DFT results

Crystal, Space group, Method, Result
HfCaB4C4, P4/m, MACE-MPA-0 (machine-learned potential), cell volume V (Z = 1) 93.64 Å³
SrInN, P4/nmm, r²SCAN, volume of the unit cell (6 atoms) 125.1 Å³; volume per atom 20.85 Å³
TeAs2, P-3m1, SCAN+rVV10, unit cell volume 217.4 Å³; number of atoms in the cell 9
PdLi3H3, P4/mmm, r²SCAN, cell volume (Z = 1) 65.66 Å³